Within r2SCAN+rVV10, In2Se2S (I41md, #109) is found to have a calculated minimum vertical gap between the valence and conduction bands of 1.82 eV.
C20H20S4Sn (I-4, #82) was studied in HSE, where its calculated minimum vertical gap between the valence and conduction bands equals 4.65 eV, its calculated band gap including spin-orbit coupling equals 4.65 eV and its calculated spin-orbit-corrected direct band-gap energy equals 4.65 eV.
TeSe2 (R-3m, #166) was studied in r2SCAN+rVV10, where its calculated minimum vertical gap between the valence and conduction bands equals 0.23 eV and its calculated band gap including spin-orbit coupling equals 0.10 eV.
Ba2NiZrS5 (Cmc21, #36) was studied in HSE, where its calculated minimum vertical gap between the valence and conduction bands equals 1.35 eV.